LaZrAl4 (space group F-43m) | r2SCAN | average volume per atom 20.1 Å³/atom
CoRuP2 (space group P2_1/m) | r2SCAN | incompressibility 209 GPa